Simulation summary

1. YHf₂P₃ in P3̄m1: r²SCAN interband ε2 (0.5 eV) 29, interband ε2 (0.75 eV) 46, interband ε2 (1 eV) 23, interband ε2 (1.25 eV) 12, interband ε2 (1.5 eV) 8.3, interband ε2 (2 eV) 5.9
2. LaNiAs2 in Cmcm: r²SCAN interband ε2 (0.5 eV) 40, interband ε2 (0.75 eV) 27, interband ε2 (1 eV) 23, interband ε2 (1.25 eV) 19, interband ε2 (1.5 eV) 18, interband ε2 (2 eV) 18
3. Ca₂MgPtAl₃Ge₂ in Amm2: r²SCAN interband ε2 (0.5 eV) 9.6, interband ε2 (0.75 eV) 12, interband ε2 (1 eV) 9.6, interband ε2 (1.25 eV) 14, interband ε2 (1.5 eV) 21, interband ε2 (2 eV) 27
4. CaLaAg4 in F-43m: r²SCAN interband ε2 (3 eV) 6.7, interband ε2 (5 eV) 5.5
5. Ba₄IrI₂Br in P2/m: r2SCAN+rVV10 interband ε2 (3 eV) 5.9, interband ε2 (5 eV) 3.1
6. Sc5BS4 in I4/m: r²SCAN interband ε2 (0.5 eV) 14, interband ε2 (0.75 eV) 5.5, interband ε2 (1 eV) 2.7, interband ε2 (1.25 eV) 2.4, interband ε2 (1.5 eV) 5.9, interband ε2 (2 eV) 9.0
7. BaAg₄Zn₄ in I4/m: r²SCAN interband ε2 (3 eV) 5.2, interband ε2 (5 eV) 3.6
8. CaLaIr2Al in Imm2: r²SCAN interband ε2 (3 eV) 15, interband ε2 (5 eV) 7.0
9. NbVCo₂ in P4/mmm: r²SCAN interband ε2 (3 eV) 29, interband ε2 (5 eV) 11
10. SrIr₂GaGe in P4/nmm: r²SCAN interband ε2 (3 eV) 12, interband ε2 (5 eV) 5.3
11. CaYRu₄ in F4̄3m: r²SCAN interband ε2 (0.5 eV) 50, interband ε2 (0.75 eV) 52, interband ε2 (1 eV) 54, interband ε2 (1.25 eV) 57, interband ε2 (1.5 eV) 53, interband ε2 (2 eV) 28
12. RhGeTe₄ in C2/m: r2SCAN+rVV10 interband ε2 (3 eV) 12, interband ε2 (5 eV) 5.9